Crystal, Space group, Method, Remark, Total magnetic moment [μB per formula unit]
BiMnO3, R3c, r²SCAN, -, 4.0
MnNiZn4Cd2, P4/mmm, r²SCAN, another spin order may be lower, 3.53